First-principles data

Task: estimate the r²SCAN result for In3Ga2As2Sb3(11-20) surface in R3m, rhombohedral (slab thickness = 6.6 Å).
Answer: E_vac − E_VBM 4.9 eV

Task: estimate the r²SCAN result for TaNbO4(0 0 1) surface in P21, monoclinic.
Answer: E_vac − E_VBM 5.0 eV

In experiments on TlI (Cmcm), the surface ionisation energy is 5.6 eV (p-type).
Task: estimate the HSE result for thallous iodide(0 0 1) surface in Cmcm, orthorhombic (half a plane of TlI termination above TlI, from the bulk band edges).
Answer: E_vac − E_VBM 5.8 eV

Task: estimate the r²SCAN result for LaCuTeS(0 1 1) surface in P21/c, monoclinic (Cu termination above Te, from the bulk band edges).
Answer: E_vac − E_VBM 4.4 eV

Task: estimate the r²SCAN result for CaNb2O4(0 1 0) surface in Pbcm, orthorhombic (Ca termination above 4 O, from the bulk band edges).
Answer: E_vac − E_VBM 2.0 eV

Task: estimate the r²SCAN result for Zn4SSe2Te(11-20) surface in R3m, rhombohedral (slab thickness = 4.0 Å).
Answer: E_vac − E_VBM 6.0 eV

Q: What does HSE give for BaZn(CN2)2(0 1 0) surface in Pbca, orthorhombic (N termination above Ba, from the bulk band edges)?
A: The E_vac − E_VBM is 5.3 eV.

Task: estimate the PBEsol+D3(BJ) result for Al6P5Sb(1 0 0) surface in C2, monoclinic (slab thickness = 5.9 Å).
Answer: E_vac − E_VBM 5.2 eV

Q: What does r2SCAN+rVV10 give for the (110) surface of Tm2MgSe4 in Fd-3m (ending in half a plane of Tm over Se, from the bulk band edges) (remark: 4f levels left out)?
A: The E_vac − E_VBM is 5.9 eV.

Task: estimate the r²SCAN result for a (11-20)-oriented surface of Al3O3(PO4) in R3m, rhombohedral (AlO termination above O, from the bulk band edges).
Answer: E_vac − E_VBM 8.2 eV

Q: What does r²SCAN give for α-manganese(II) selenide(1 0 0) surface (MnSe termination above MnSe, from the bulk band edges)?
A: The E_vac − E_VBM is 4.8 eV.

Q: What does HSE give for C6H5Br3Se(0 1 0) surface in C2/c, monoclinic (half a plane of Br termination above 2 Se, from the bulk band edges)?
A: The E_vac − E_VBM is 6.9 eV.

Task: estimate the r2SCAN+rVV10 result for GeAs2Se4(10-17) surface in R-3m, rhombohedral (half a plane of GeAs2Se2 termination above Se, from the bulk band edges).
Answer: E_vac − E_VBM 5.0 eV

Q: What does r²SCAN give for Ba2GeP2(1 1 -1) surface in P21/c, monoclinic?
A: The E_vac − E_VBM is 2.9 eV.

Task: estimate the r²SCAN result for the (110) surface of SrCa3IrO6 in C2 (ending in Sr over O, from the bulk band edges).
Answer: E_vac − E_VBM 3.0 eV

Q: What does r²SCAN give for aluminum triiodide(0 0 1) surface in C2/m, monoclinic?
A: The E_vac − E_VBM is 6.7 eV.